Computed values

| formula | symmetry | method | result |
|---|---|---|---|
| PbV(OH)2F3 | P-1, #2 | r2SCAN+U+rVV10 | valence-band hole effective mass at an angle of 5° to c 4.6 m0; effective mass of holes at 11° to the b-axis 12 m0 |
| RbAuPo2 | P4/mbm, #127 | r2SCAN+rVV10 | mh* (ab plane) 0.65 m0; hole effective mass along [001] 6.6 m0 |
| Ce2HS2F | P-6m2 | DFT-r2SCAN | mh* (ab plane) 21 m0; hole effective mass along [001] 49 m0 |
| GaCrAsO6 | P42nm, #102 | r2SCAN+U | mh* (ab plane) 2.1 m0; hole effective mass along [001] 2.8 m0 |
| rhombohedral PrZnPO | - | DFT-r2SCAN | mh* (ab plane) 0.35 m0; hole effective mass along [001] 4.4 m0 |
| Sr5Bi2Te2S6 | P-3m1, #164 | r2SCAN+rVV10 | mh* (ab plane) 1.1 m0 |
| RbIn(CO3)2 | R-3, #148 | DFT-r2SCAN | mh* (ab plane) 4.3 m0; hole effective mass along [001] 45 m0 |
| BaSn2BrF5 | P4/nmm | DFT-r2SCAN | mh* (ab plane) 0.70 m0; hole effective mass along [001] 32 m0 |
| TlRu(SO4)2 | C2/m, #12 | DFT-r2SCAN | hole effective mass along the a axis 4.9 m0; effective mass of holes in the b direction 7.0 m0 |
| CoBO3 | R-3c, #167 | r2SCAN+U | mh* (ab plane) 3.0 m0; hole effective mass along [001] 1.1 m0 |
| YFeO3 (yttrium iron oxide) | P63cm, #185 | r2SCAN+U | mh* (ab plane) 5.1 m0; hole effective mass along [001] 3.1 m0 |
| MgHgS2 | Cm | DFT-r2SCAN | effective mass of holes in the b direction 0.34 m0; hole effective mass at 19° from the normal to the ab plane 1.8 m0; hole mass 19° off the a-axis 5.9 m0 |
| RbKMnBr4 (rubidium potassium manganese bromide) | P21/m, #11 | r2SCAN+U+rVV10 | effective mass of holes in the b direction 1.2 m0; effective mass of holes at 12° to the bc-plane normal 25 m0; valence-band hole effective mass at an angle of 12° to c 28 m0 |
| KAgS2 (potassium silver sulfide) | C2/c, #15 | r2SCAN+rVV10 | valence-band hole effective mass at an angle of 7° to c 0.61 m0; effective mass of holes in the b direction 0.83 m0; effective mass of holes at 7° to the bc-plane normal 1.4 m0 |
| CuInF5 | C2/c | DFT-r2SCAN | effective mass of holes in the b direction 1.9 m0; valence-band hole effective mass at an angle of 3° to c 20 m0 |
| GaVO3 (gallium vanadium oxide) | P21/m, #11 | r2SCAN+U | effective mass of holes in the b direction 3.9 m0; hole effective mass along the a axis 6.4 m0 |
| K3Y2BiO6 | C2/m | DFT-r2SCAN | hole mass 18° off the a-axis 2.5 m0; effective mass of holes in the b direction 3.4 m0; hole effective mass at 18° from the normal to the ab plane 15 m0 |
| monoclinic RbH2PO4 | P21/m, #11 | DFT-r2SCAN | effective mass of holes in the b direction 2.5 m0; hole mass 14° off the a-axis 9.6 m0; hole effective mass at 14° from the normal to the ab plane 17 m0 |
| chopinite Mg3(PO4)2 | - | DFT-r2SCAN | valence-band hole effective mass at an angle of 4° to c 2.2 m0; effective mass of holes at 4° to the bc-plane normal 4.8 m0; effective mass of holes in the b direction 7.9 m0 |
| PbV2(P2O7)2 | P-1, #2 | r2SCAN+U | m*h (2° off [1−1−1]) 3.1 m0; m*h (17° off [110]) 12 m0; m*h (14° off [1−11]) 35 m0 |
| GeV4S8 | I-4m2, #119 | DFT-r2SCAN | mh* (ab plane) 3.9 m0; hole effective mass along [001] 4.6 m0 |
| Na2NpSnSe4 | P2/m | r2SCAN+rVV10 | hole effective mass at 4° from the normal to the ab plane 0.39 m0; effective mass of holes in the b direction 1.7 m0; hole mass 4° off the a-axis 4.2 m0 |
| Rb3OsO4(OH)2 | P21/m, #11 | DFT-r2SCAN | effective mass of holes in the b direction 6.5 m0; valence-band hole effective mass at an angle of 8° to c 18 m0 |
| PaVSiO6 | P312, #149 | DFT-r2SCAN | mh* (ab plane) 11 m0; hole effective mass along [001] 16 m0 |
| LaAg3S3 (lanthanum silver sulfide) | R-3, #148 | DFT-r2SCAN | mh* (ab plane) 1.2 m0; hole effective mass along [001] 1.9 m0 |
| Rb3InBr6 | P21/c | r2SCAN+rVV10 | hole effective mass at 4° from the normal to the ab plane 7.3 m0; effective mass of holes in the b direction 12 m0; hole mass 4° off the a-axis 15 m0 |
| C4H7O3N | Pc, #7 | r2SCAN+rVV10 | effective mass of holes in the b direction 8.1 m0; hole effective mass along the a axis 13 m0 |
| Al2SeSCl2 | Cm, #8 | r2SCAN+rVV10 | effective mass of holes at 23° to the bc-plane normal 0.77 m0; effective mass of holes in the b direction 1.9 m0; m*h (20° off [10−1]) 4.4 m0 |
| TlBa2FeO5 (thallium barium iron oxide) | Cmc21, #36 | r2SCAN+U | hole effective mass along the a axis 8.9 m0; hole effective mass along [001] 10 m0 |
| MgPtAu2O4 (magnesium platinum gold oxide) | P2/m, #10 | DFT-r2SCAN | effective mass of holes in the b direction 0.21 m0; hole mass 2° off the a-axis 0.51 m0; hole effective mass at 2° from the normal to the ab plane 1.6 m0 |
| K2ScIO6 | R-3m | DFT-r2SCAN | mh* (ab plane) 2.9 m0 |
| CuCrSnS4 (copper chromium tin sulfide) | Imma, #74 | DFT-r2SCAN | hole effective mass along the a axis 1.1 m0; hole effective mass along [001] 1.2 m0; effective mass of holes in the b direction 1.9 m0 |